Y2RhIrGa in Imm2, No. 44 was studied in r2SCAN, where its energy above hull equals 0.0 meV/atom, its cohesive energy equals 5.67 eV/atom, its states at Fermi level equals 0.50 per eV per atom, its unenhanced Sommerfeld coefficient equals 5.95 mJ/(mol K²), its density equals 9.00 g/cm³ and its formation energy with spin-orbit coupling equals -0.930 eV/atom.
Mg2PdSn in P63/mmc, No. 194 was studied in r2SCAN, where its energy above hull equals 33 meV/atom, its cohesive energy equals 3.15 eV/atom, its states at Fermi level equals 0.21 per eV per atom, its unenhanced Sommerfeld coefficient equals 2.00 mJ/(mol K²), its density equals 5.77 g/cm³ and its formation energy with spin-orbit coupling equals -0.450 eV/atom.
Within r2SCAN, La2IrSi2 in C2/m is found to have an energy above hull of 48 meV/atom, a cohesive energy of 5.80 eV/atom, a states at Fermi level of 0.75 per eV per atom, an unenhanced Sommerfeld coefficient of 8.85 mJ/(mol K²), a density of 7.47 g/cm³ and a formation energy with spin-orbit coupling of -0.935 eV/atom.
Within r2SCAN, Hf4InC2Bi in P-6m2, No. 187 is found to have an energy above hull of 34 meV/atom, a cohesive energy of 6.40 eV/atom, a states at Fermi level of 0.24 per eV per atom, an unenhanced Sommerfeld coefficient of 4.56 mJ/(mol K²), a density of 12.35 g/cm³ and a formation energy with spin-orbit coupling of -0.723 eV/atom.